SevenNet-0+D3(BJ) (machine-learned potential) run on rhombohedral In₄TeSeS₂ (R3m) finished: unit cell volume (hexagonal axes) = 685.8 Å³, number of formula units Z = 3, volume per atom = 28.58 Å³
rev-vdW-DF2 run on rhombohedral MgIBr (R3m) finished: unit cell volume (hexagonal axes) = 550.4 Å³, number of atoms in the cell = 18, volume per atom = 30.58 Å³
GGA-PBEsol run on monoclinic aluminum tantalate (AlTaO₄) (C2/m) finished: unit cell volume (24 atoms) = 283.3 Å³
r²SCAN run on InCu3O2 (R-3m) finished: volume of the unit cell (hexagonal axes) = 283.4 Å³, number of atoms in the cell = 18